Task: estimate the r2SCAN+U result for BeCoF4 (Cmcm).
Answer: magnetic moment 0.0 Bohr magnetons per atom